Crystal; Space group; Functional; Calculated widest gap near the Fermi level [eV]; Calculated gap between filled and empty levels [eV]
Bi1 Te2; C2/m; B3LYP; 1.214; 1.214